Computed values

[EAM (force field)] PtAl₇ (Fm-3m): unit-cell volume (Z = 4) = 502.7 Å³, volume per atom = 15.71 Å³
[r2SCAN] MgZr2N3 (Immm): unit-cell volume (Z = 2) = 139.0 Å³, volume per atom = 11.58 Å³
[PBE] vacancy-ordered double perovskite Rb2TiCl6 (Fm-3m): unit-cell volume = 1076 Å³, number of formula units Z = 4
[r²SCAN+D4] cadmium(II) chloride (C2/m): unit-cell volume = 447.3 Å³, number of atoms in the cell = 18
[r²SCAN+U] KFeSi3O8 (P-1): unit-cell volume (Z = 2) = 378.6 Å³
[HISS] Pt₃O₈ (R-3): unit-cell volume (hexagonal axes, Z = 3) = 336.5 Å³
[GFN1-xTB (tight binding)] NbMoS₃Se (P3m1) (remark: doubtful: it relaxed to a cell whose proportions differ from the given one's by over 8%): unit-cell volume = 103.8 Å³, number of formula units Z = 1, volume per atom = 17.30 Å³
[MACE-MPA-0 (machine-learned potential)] MnFe₃Ni (R3m): unit-cell volume (hexagonal axes, 15 atoms) = 168.4 Å³
[r2SCAN] IrPS (Pmn2₁): unit-cell volume (6 atoms) = 94.03 Å³, volume per atom = 15.67 Å³
[r2SCAN] HfTi₂O₆ (Pbcn): unit-cell volume = 377.3 Å³, number of formula units Z = 4
[PBEsol] Ti₄WRu (P4/mmm): unit-cell volume (Z = 1) = 92.43 Å³
[r2SCAN] ZrAuIn (F-43m): unit-cell volume = 270.5 Å³, number of formula units Z = 4
[r2SCAN] half-Heusler yttrium platinum bismuth: unit-cell volume = 301.5 Å³, number of atoms in the cell = 12, volume per atom = 25.13 Å³
[rev-vdW-DF2] LaPtPb3 (I4mm): unit-cell volume = 296.1 Å³, number of formula units Z = 2
[PET-OMat-S (machine-learned potential)] HfTi₂SnC₄ (P3m1): unit-cell volume = 116.1 Å³, number of formula units Z = 1
[Stillinger-Weber (force field)] CdZnTe2 (Pmn21): unit-cell volume (8 atoms) = 248.3 Å³
[PBEsol] Ba₃ZrTi₂O₉ (Pmm2): unit-cell volume = 201.2 Å³, number of atoms in the cell = 15, volume per atom = 13.41 Å³
[LDA] BiSbF₆ (Amm2): unit-cell volume = 208.1 Å³, number of atoms in the cell = 16, volume per atom = 13.00 Å³
[HSE06] WMoRu₃Rh₃ (Amm2): unit-cell volume (16 atoms) = 219.9 Å³
[r2SCAN] Ca₂Ir₄ZnGe₃ (P-4m2): unit-cell volume (Z = 1) = 178.3 Å³
[MACE-MPA-0 (machine-learned potential)] indium(II) telluride (I4/mcm): unit-cell volume (16 atoms) = 541.7 Å³
[PBE] GeY₂Te₄ (I-4m2): unit-cell volume = 457.7 Å³, number of atoms in the cell = 14
[r2SCAN] Li2NiSi (R-3m): unit-cell volume (hexagonal axes, Z = 6) = 284.4 Å³, volume per atom = 11.85 Å³
[r²SCAN+rVV10] BaSrHg₂O₄ (P-3m1): unit-cell volume = 172.3 Å³, number of atoms in the cell = 8